formula & space group & functional & remark & result \\
\hline
Mg4Ni2PtO8 & Pmmm & r2SCAN+U & - & magnetic moment 0.00 μB per formula unit \\
intermetallic Ir5CoAl4 & P4/mmm & r2SCAN meta-GGA & doubtful: the cell isn't fully relaxed; other calculations of this phase find no net moment & magnetic moment 2.92 μB per formula unit \\
lanthanum yttrium molybdenum nitride LaYMo2N6 & P42/mnm & r2SCAN meta-GGA & - & magnetic moment 0.00 μB/formula unit \\
hafnium niobium carbide HfNb2C2 & Immm & r2SCAN meta-GGA & - & net magnetic moment 0.00 μB per formula unit \\
TaMn7Si8 & R3 & r2SCAN meta-GGA & the magnetic order is undecided & magnetic moment per formula unit 0.00 μB \\
titanium vanadium oxide TiVO4 & I-4m2 & MS0 & - & total magnetic moment 1.00 μB/formula unit \\
wurtz-stannite AgCd2GaSe4 & - & HSE06+D3 & - & M_tot 0.00 μB per formula unit \\
manganese indium gallium telluride MnInGaTe4 & I-4 & HSE06 hybrid DFT & not the ground state & total magnetic moment 5.00 μB per formula unit \\
C12H11Cl3CoN6 & P-1 & optB86b-vdW & another spin order may be lower & total magnetic moment 3.00 μB/formula unit \\
MgHgSi2As4 & I-4 & HSE06 hybrid DFT & - & net magnetic moment 0.00 μB/formula unit \\
Zn16SnGe8Si7N32 & P1 & r2SCANh & - & total spin moment per formula unit 0.00 μB \\
potassium rhenium fluoride KReF6 & Fm-3m & r2SCAN meta-GGA & another spin order may be lower & magnetic moment 2.0 μB/formula unit \\